First-principles data

| crystal | space group | method | result |
|---|---|---|---|
| Y4Ni3Cu | Pmm2 | r2SCAN meta-GGA | Y 4d electron count per atom (filled states) 2.1; Y 4d-band center vs. E_F (occupied states) -1.93 eV; Ni 3d electron count per atom (filled states) 8.9; Ni 3d-band center vs. E_F (occupied states) -1.78 eV; Cu 3d electron count per atom (filled states) 9.7; Cu 3d-band center vs. E_F (occupied states) -3.48 eV |
| copper gallium aluminum selenide (Cu2GaAlSe4) | I-42m | r2SCAN meta-GGA | Se 4p electron count per atom (filled states) 4.7; centre of gravity of the occupied Se 4p states with respect to the top of the valence band -3.99 eV |
| francium thallium bromide (Fr2TlBr4) | I4/mmm | r²SCAN+rVV10 | Tl 6s electron count per atom (filled states) 1.5; Tl 6s-band center vs. E_F (occupied states) -5.33 eV; Tl 6p electron count per atom (filled states) 1.3; Br 4p electron count per atom (filled states) 5.5; Br 4p-band center vs. E_F (occupied states) -2.41 eV |
| C10H8N6O7 | P-1 | r²SCAN+rVV10 | N 2p electron count per atom (filled states) 2.7; centre of gravity of the occupied N 2p states with respect to the top of the valence band -6.26 eV |
| Ag6Zn6In | P6/mmm | r2SCAN meta-GGA | Ag 4d electron count per atom (filled states) 9.9; Ag 4d-band center vs. E_F (occupied states) -5.16 eV; Zn 3d electron count per atom (filled states) 10; Zn 3d-band center vs. E_F (occupied states) -7.84 eV; In 5s electron count per atom (filled states) 1.6; In 5s-band center vs. E_F (occupied states) -5.26 eV |
| La-Au-Ga compound La2Au3Ga2 | Cmcm | r2SCAN meta-GGA | Ga 4s electron count per atom (filled states) 1.2; Ga 4s-band center vs. E_F (occupied states) -6.46 eV; Ga 4p electron count per atom (filled states) 2.2; Ga 4p-band center vs. E_F (occupied states) -3.06 eV |
| strontium palladium tin germanide (Sr2Pd4SnGe3) | P-4m2 | r2SCAN meta-GGA | Ge 4s electron count per atom (filled states) 1.5; Ge 4s-band center vs. E_F (occupied states) -8.68 eV; Ge 4p electron count per atom (filled states) 3.0; Ge 4p-band center vs. E_F (occupied states) -2.99 eV |
| O2Sb3Sr6 | I4/mmm | r²SCAN+rVV10 | Sb 5s electron count per atom (filled states) 1.8; Sb 5s-band center vs. E_F (occupied states) -7.76 eV; Sb 5p electron count per atom (filled states) 4.8; Sb 5p-band center vs. E_F (occupied states) -0.76 eV; O 2p electron count per atom (filled states) 5.4; O 2p-band center vs. E_F (occupied states) -2.33 eV |
| Ba2PdOsO6 | C2/m | r2SCAN meta-GGA | O 2p electron count per atom (filled states) 5.0; O 2p-band center vs. E_F (occupied states) -3.68 eV |
| La-Ir-Cu-In compound LaIrCuIn5 | Imm2 | r2SCAN meta-GGA | Cu 3d electron count per atom (filled states) 9.7; Cu 3d-band center vs. E_F (occupied states) -3.48 eV; In 5s electron count per atom (filled states) 1.1; In 5s-band center vs. E_F (occupied states) -6.02 eV; In 5p electron count per atom (filled states) 2.1; In 5p-band center vs. E_F (occupied states) -3.57 eV |
| uranium cobalt boride (UCo3B2) | P6/mmm | r2SCAN meta-GGA | U 6d electron count per atom (filled states) 3.1; U 6d-band center vs. E_F (occupied states) -3.83 eV; U 5f electron count per atom (filled states) 2.9; U 5f-band center vs. E_F (occupied states) -1.42 eV; Co 3d electron count per atom (filled states) 7.8; Co 3d-band center vs. E_F (occupied states) -2.52 eV |
| strontium tin molybdenum oxide (Sr3Sn2MoO9) | C2/m | r²SCAN+U | Sn 5s electron count per atom (filled states) 0.6; centre of gravity of the occupied Sn 5s states with respect to the top of the valence band -8.22 eV; Sn 5p electron count per atom (filled states) 0.9; centre of gravity of the occupied Sn 5p states with respect to the top of the valence band -5.48 eV; Mo 4d electron count per atom (filled states) 3.8; centre of gravity of the occupied Mo 4d states with respect to the top of the valence band -3.93 eV |